LaPd<sub>3</sub>RhHg (R3m, No. 160) by PBEsol => unit cell volume (hexagonal axes, 18 atoms) 323.4 Å³, volume per atom 17.96 Å³
SrLa<sub>2</sub>Te<sub>4</sub> (I-42d, No. 122) by r²SCAN+rVV10 => unit cell volume 925.4 Å³, number of formula units Z 4
Cs<sub>2</sub>SnF<sub>2</sub>Br<sub>4</sub> (C2/m, No. 12) by vdW-DF-cx => unit cell volume 570.7 Å³, number of formula units Z 2
GaAlGe4As2 (R3m) by r²SCAN+rVV10 => unit cell volume (hexagonal axes) 544.6 Å³, number of formula units Z 3
NiZrWN<sub>4</sub> (P2/c, No. 13) by r2SCAN => unit-cell volume (Z = 2) 170.2 Å³
Sc3GaO6 (R-3) by HSE06 => cell volume V (hexagonal axes) 680.4 Å³, number of atoms in the cell 60, volume per atom 11.34 Å³
strontium monoselenide (P6<sub>3</sub>/mmc, No. 194) by vdW-DF3-opt1 => conventional cell volume (Z = 2) 119.8 Å³, volume per atom 29.95 Å³
KBiO<sub>2</sub> (C2/c, No. 15) by BEEF-vdW => conventional cell volume 332.5 Å³, number of formula units Z 4
Zr<sub>3</sub>NbO<sub>8</sub> (Pmm2, No. 25) by SevenNet-0 (machine-learned potential) => unit cell volume (12 atoms) 139.0 Å³
ZrTiN<sub>2</sub> (R-3m, No. 166) by LDA => volume of the unit cell (hexagonal axes, 12 atoms) 124.5 Å³
dimercury diiodide (Pm-3m, No. 221) by r²SCAN+D3(BJ) => cell volume (2 atoms) 60.62 Å³, volume per atom 30.31 Å³
ilmenite-type TiSnO<sub>3</sub> by r²SCANh => cell volume (hexagonal axes, 30 atoms) 483.0 Å³
GaAl<sub>2</sub>B<sub>3</sub>Sb<sub>6</sub> (P3m1, No. 156) by AM05 => volume of the unit cell (12 atoms) 278.5 Å³, volume per atom 23.21 Å³
pyrite-type CdSe<sub>2</sub> by r2SCAN => unit-cell volume 298.0 Å³, number of atoms in the cell 12, volume per atom 24.83 Å³
LaSiO (C2/m, No. 12) by PBEsol => conventional cell volume 235.9 Å³, number of atoms in the cell 12
Bi<sub>2</sub>FePdO<sub>6</sub> (P-1, No. 2) by r²SCAN+U+rVV10 => cell volume V 507.2 Å³, number of formula units Z 4, volume per atom 12.68 Å³
Fe3RhN (Pm-3m) by r2SCAN (remark: doubtful) => cell volume 56.70 Å³, number of atoms in the cell 5
Tl3Sc(BO3)2 (P-3m1) by r2SCAN => cell volume V 178.4 Å³, number of atoms in the cell 12
TiVTa<sub>2</sub>C<sub>4</sub> (P2/m, No. 10) by vdW-DF2 => cell volume V (Z = 1) 88.19 Å³
β-cobalt monoaluminide by HSEsol => unit cell volume (2 atoms) 21.71 Å³
Cs<sub>2</sub>PtH<sub>3</sub>F<sub>3</sub> (Fmm2, No. 42) by r2SCAN => unit-cell volume (Z = 4) 700.2 Å³
W2CuGaAl4 (P-4m2) by r2SCAN => volume of the conventional unit cell 114.9 Å³, number of atoms in the cell 8, volume per atom 14.36 Å³
TiAuZnGa (Pmmm) by optB86b-vdW => unit-cell volume 62.78 Å³, number of formula units Z 1
Ru<sub>2</sub>NiAl<sub>3</sub> (P4/mmm, No. 123) by HSE06 => conventional cell volume 76.64 Å³, number of atoms in the cell 6
WRuO<sub>4</sub> (Cmmm, No. 65) by PBE => cell volume 132.6 Å³, number of atoms in the cell 12
Rb<sub>3</sub>ZnH<sub>5</sub> (I4/mcm, No. 140) by r2SCAN => conventional cell volume (Z = 4) 712.8 Å³, volume per atom 19.80 Å³
MgSnPAs (Cc, No. 9) by LDA => unit cell volume 410.3 Å³, number of formula units Z 4, volume per atom 25.64 Å³
Lu<sub>2</sub>CrTh<sub>3</sub>O<sub>12</sub> (Cmmm, No. 65) by r2SCAN => conventional cell volume 988.6 Å³, number of formula units Z 4, volume per atom 13.73 Å³
RbNa<sub>2</sub>BO<sub>3</sub> (Pmmn, No. 59) by r²SCAN+rVV10 => unit cell volume 205.5 Å³, number of atoms in the cell 14
Ca<sub>3</sub>MgNb<sub>2</sub>O<sub>9</sub> (P3c1, No. 158) by r2SCAN => unit cell volume 363.6 Å³, number of formula units Z 2
HfSn<sub>2</sub>GeO<sub>8</sub> (Immm, No. 71) by r2SCAN => unit cell volume (Z = 2) 277.0 Å³
K<sub>2</sub>HgPu<sub>3</sub>O<sub>12</sub> (C2/m, No. 12) by r2SCAN => unit cell volume 605.2 Å³, number of atoms in the cell 36, volume per atom 16.81 Å³